Calculated properties

| crystal | space group | method | result |
|---|---|---|---|
| Pd8Sb2S | C2/m | DFT-r2SCAN | electron occupation of the 3p subshell per sulfur atom 4.4; EF-referenced center of mass of the occupied S 3p partial DOS -5.94 eV |
| C4H7LiO2 | P21/c | r²SCAN+rVV10 | electron occupation of the 1s subshell per hydrogen atom 0.8; VBM-referenced center of mass of the occupied H 1s partial DOS -4.19 eV; electron occupation of the 2p subshell per carbon atom 2.9; VBM-referenced center of mass of the occupied C 2p partial DOS -3.84 eV; electron occupation of the 2p subshell per oxygen atom 4.8; VBM-referenced center of mass of the occupied O 2p partial DOS -2.45 eV |
| Rh4Ga3Ge (rhodium gallium germanide) | P4/mmm | DFT-r2SCAN | electron occupation of the 4s subshell per germanium atom 1.3; EF-referenced center of mass of the occupied Ge 4s partial DOS -10.07 eV; electron occupation of the 4p subshell per germanium atom 2.5; EF-referenced center of mass of the occupied Ge 4p partial DOS -5.19 eV |
| W-Ga-Al compound W2Ga3Al4 | C2/m | DFT-r2SCAN | electron occupation of the 5d subshell per tungsten atom 5.4; EF-referenced center of mass of the occupied W 5d partial DOS -2.73 eV; electron occupation of the 4s subshell per gallium atom 1.0; EF-referenced center of mass of the occupied Ga 4s partial DOS -7.16 eV; electron occupation of the 4p subshell per gallium atom 2.1; EF-referenced center of mass of the occupied Ga 4p partial DOS -4.80 eV |
| Pd14SbAs | Amm2 | DFT-r2SCAN | electron occupation of the 4d subshell per palladium atom 9.3; EF-referenced center of mass of the occupied Pd 4d partial DOS -2.57 eV; electron occupation of the 5s subshell per antimony atom 1.5; EF-referenced center of mass of the occupied Sb 5s partial DOS -10.48 eV; electron occupation of the 5p subshell per antimony atom 3.0; EF-referenced center of mass of the occupied Sb 5p partial DOS -5.00 eV |
| Pd-Ag-Au compound Pd12Ag3Au | P4/mmm | DFT-r2SCAN | electron occupation of the 4d subshell per palladium atom 9.3; EF-referenced center of mass of the occupied Pd 4d partial DOS -2.26 eV; electron occupation of the 4d subshell per silver atom 9.8; EF-referenced center of mass of the occupied Ag 4d partial DOS -4.20 eV; electron occupation of the 5d subshell per gold atom 9.7; EF-referenced center of mass of the occupied Au 5d partial DOS -3.97 eV |
| RuSbTe | P21 | DFT-r2SCAN | electron occupation of the 5s subshell per tellurium atom 1.7; VBM-referenced center of mass of the occupied Te 5s partial DOS -11.75 eV; electron occupation of the 5p subshell per tellurium atom 4.0; VBM-referenced center of mass of the occupied Te 5p partial DOS -3.58 eV |
| Ca-Y-Ag compound CaYAg4 | Cmmm | DFT-r2SCAN | electron occupation of the 4d subshell per yttrium atom 2.4; EF-referenced center of mass of the occupied Y 4d partial DOS -1.90 eV; electron occupation of the 4d subshell per silver atom 9.8; EF-referenced center of mass of the occupied Ag 4d partial DOS -4.96 eV |
| C16H12FeN6S4 | P21/c | r²SCAN+rVV10 | electron occupation of the 1s subshell per hydrogen atom 0.6; EF-referenced center of mass of the occupied H 1s partial DOS -7.94 eV; electron occupation of the 3p subshell per sulfur atom 4.3; EF-referenced center of mass of the occupied S 3p partial DOS -3.49 eV |
| Pt3Cu2 | R-3m | DFT-r2SCAN | electron occupation of the 5d subshell per platinum atom 9.0; EF-referenced center of mass of the occupied Pt 5d partial DOS -3.35 eV; electron occupation of the 3d subshell per copper atom 9.8; EF-referenced center of mass of the occupied Cu 3d partial DOS -2.25 eV |
| ordered Rb1.5Li0.5CrO4 | P-3m1 | DFT-r2SCAN | electron occupation of the 4p subshell per rubidium atom 6.0; VBM-referenced center of mass of the occupied Rb 4p partial DOS -8.20 eV; electron occupation of the 3d subshell per chromium atom 3.9; VBM-referenced center of mass of the occupied Cr 3d partial DOS -3.28 eV; electron occupation of the 2p subshell per oxygen atom 4.8; VBM-referenced center of mass of the occupied O 2p partial DOS -1.69 eV |
| Ni2CoSe4 | Imma | DFT-r2SCAN | electron occupation of the 3d subshell per nickel atom 8.7; EF-referenced center of mass of the occupied Ni 3d partial DOS -2.27 eV; electron occupation of the 3d subshell per cobalt atom 7.8; EF-referenced center of mass of the occupied Co 3d partial DOS -1.93 eV; electron occupation of the 4p subshell per selenium atom 4.4; EF-referenced center of mass of the occupied Se 4p partial DOS -4.13 eV |